Calculated properties

Crystal  Symmetry  System  Method  Remark  Result
monoclinic zirconia  No. 14  Al_Zr–F_O center  PBE0  -  donor level (+1/0) above E_v 0.83 eV
GaPd3Ni  No. 12  -  r2SCAN  -  plasma energy 4.97 eV; RMS Fermi velocity 4.90 ×10⁵ m/s; ρ·λ 11.8 ×10⁻¹⁶ Ω m²; minimum unscreened plasma frequency 4.69 eV; maximum plasma energy ħω_p 5.24 eV; ρλ along the most favorable axis 9.94 ×10⁻¹⁶ Ω m²
GeSb2Se4  No. 166  V_Se center, Wyckoff site 6c, atomic coordinates 0, 0, 0.13  DD-RSH-CAM  further charges may be stable  double donor level (+2/+1) above E_v 0.31 eV; double donor level (+2/+1) below E_c 0.00 eV; donor level (+1/0) above E_v 0.31 eV; donor level (+1/0) below E_c 0.00 eV
LaSrO2Br  No. 63  -  HSE06  -  theoretical band gap 4.3 eV
P63/mmc MoTe2(0001) on R-3m RbHoSe2(0001)  -  -  r2SCAN+rVV10  -  interfacial work of separation 0.257 J/m²; shortest distance across the interface 3.61 Å; interface dipole potential 2.42 eV
CH3NH3InCl3  No. 6  -  r2SCAN+rVV10  -  NN N–H separation 1.02 Å; NN H–C separation 1.09 Å; NN H–Cl separation 2.31 Å; NN In–Cl separation 2.66 Å
InNaRb2Br6  No. 87  -  r2SCAN+rVV10  -  number of electrons in occupied 4p states per Rb atom 6.0; barycentre of the filled part of the Rb 4p band referenced to the valence band edge E_v -9.04 eV; number of electrons in occupied 5s states per In atom 0.9; barycentre of the filled part of the In 5s band referenced to the valence band edge E_v -5.55 eV; number of electrons in occupied 5p states per In atom 1.5; number of electrons in occupied 4p states per Br atom 5.6
GaPOS3  No. 1  uniaxial strain ε = +2.4% along [001]  LDA  -  theoretical minimum direct band gap 2.908 eV
VPd2Te6  No. 58  -  r2SCAN+rVV10  -  electric field gradient V_zz at Pd -0.68 ×10²¹ V/m²; EFG asymmetry parameter η at the Pd site 0.11; Pd quadrupolar coupling constant C_Q (absolute value) 10.9 MHz; highest nuclear quadrupole resonance frequency of palladium 3.26 MHz; electric field gradient V_zz at V -3.15 ×10²¹ V/m²; EFG asymmetry parameter η at the V site 0.05
Sr3P3N7  No. 13  -  r2SCAN  -  ⟨V_Bader⟩(Sr) 17.4 Å³; ⟨V_Bader⟩(P) 3.4 Å³; ⟨V_Bader⟩(N) 16.2 Å³
InSiO3  No. 162  -  PBEsol  -  energy at which optical absorption first reaches 10 per micrometre 3.235 eV; power reflection coefficient at 589 nm 14.21 %; index of refraction n for 589 nm light 2.208; extinction coefficient at 589 nm 0.061; index of refraction n for 193 nm light 1.986; extinction coefficient at 193 nm 0.619
Cs4Ag3SrF12  Im-3m  -  r2SCAN  -  electric field gradient V_zz at Sr 0.00 ×10²¹ V/m²
WGeSi  No. 43  -  PBEsol  without LO-TO splitting  highest Γ-point phonon frequency 341 cm-1
Pd3CoSi8  No. 65  -  PBEsol  -  enthalpy of formation -0.4 eV per atom
Y4CN  No. 74  -  r2SCAN  -  ⟨V_Bader⟩(Y) 19.6 Å³; ⟨V_Bader⟩(C) 21.1 Å³; ⟨V_Bader⟩(N) 17.5 Å³
Sb2TeS2  No. 166  mobile electrons  HSE06+SOC  -  largest ratio of power factor to scattering time at 600 K with a thermopower of at least 100 μV/K in magnitude 33 ×10¹⁰ W/(m K² s)
BeHo5S4  No. 87  -  r2SCAN  4f moments left out  magnetic moment per atom 0.0 μB/atom
In2ZnRh3  No. 123  -  r2SCAN  -  bare Drude plasma energy 4.51 eV; lowest of the three principal unscreened plasma energies 4.06 eV; lowest plasmon energy 12.92 eV; −ε_1/ε_2 at 633 nm 0.02; fraction of incident sunlight absorbed by an opaque specimen 45 %; visible light transmission (VLT) through a 10 nm film 25 %
InP3 (indium triphosphide)  No. 166  mobile electrons  r2SCAN+SOC  The undoped crystal's own electrons and holes change the coefficient by 10 μV/K or more up to 10²⁰ per cm³ at 300 K, up to 10²⁰ at 600 K and up to 10²⁰ at 900 K, and the second set's often at heavier doping and lower temperature too. Those values, of which some even have their sign reversed, hang on the overlap, and on giving electrons and holes the same relaxation time. r2SCAN can close a real gap. HSE06 gives these bands no gap  peak thermoelectric power factor per relaxation time at room temperature 1.1 ×10¹⁰ W/(m K² s); peak thermoelectric power factor per relaxation time at 600 K 3.6 ×10¹⁰ W/(m K² s); peak thermoelectric power factor per relaxation time at 900 K 7.0 ×10¹⁰ W/(m K² s)
Zr2N2S  P63/mmc  electrons  r2SCAN+SOC  The undoped crystal's own electrons and holes change the coefficient by 10 μV/K or more up to 10¹⁸ per cm³ at 900 K, and the second set's often at heavier doping and lower temperature too. Those values hang on the gap, and on giving electrons and holes the same relaxation time. r2SCAN usually makes a gap too narrow. HSE06 gives these bands a gap of 1.43 eV  S at carrier concentration 1e+18 cm⁻³ and T = 300 K -455 uV/K; S at carrier concentration 1e+19 cm⁻³ and T = 300 K -261 uV/K; S at carrier concentration 1e+20 cm⁻³ and T = 300 K -97 uV/K; S at carrier concentration 1e+21 cm⁻³ and T = 300 K -25 uV/K
HfSn2Se6  R-3  -1% biaxial strain in the (0001) plane  r2SCAN+D3(BJ)  -  cell volume per atom 26 Å^3/atom
ScBa3Ge  No. 129  -  r2SCAN, from the Fermi surface  -  average Drude plasma frequency 1.24 eV
Ba3MoN3  P63/m  (0001) surface, ending in Ba3MoN3 over Ba3MoN3  r2SCAN+rVV10  -  γ_surf 0.7 J/m²
Zn2S2O7  No. 2  -  r2SCAN  -  E_hull 99 meV atom⁻¹; E_coh 4.05 eV per atom; density ρ 3.73 g/cc